First-principles data

1. trigonal Cr2 Ho1 K1 O8 (#164): r2SCAN meta-GGA conduction-band density-of-states effective mass 4.4 m0, 300 K effective density of conduction-band states N<sub>C</sub> 2.3e+20 cm^-3, ΔE to next CB 0.00 eV, m<sub>h</sub>* 3.2 m0, hole density-of-states effective mass 5.2 m0, effective valence band density of states (300 K) 3e+20 cm^-3